Computed values

Ta2Nb3VN6 (P-6m2) | DFT (PBEsol) | lowest optical phonon at the zone centre (negative if imaginary): 68.13 cm⁻¹ | resistivity from phonons at 300 K (in the basal plane): 24.06 μΩ cm | resistivity from phonons at 300 K (along c): 23.88 μΩ cm | electron-phonon coupling constant λ: 0.227 | electrons' mean free path at 300 K: 9.613 nm
CaRuO3 (Pnma), inner-shell 1s electrons of O atoms, reference: IrO2, in space group 136 | r2SCAN meta-GGA | binding energy from the Fermi level: 529.18 eV | binding energy shift: -0.82 eV | initial state part of the shift: -1.05 eV | screening part of the shift: 0.23 eV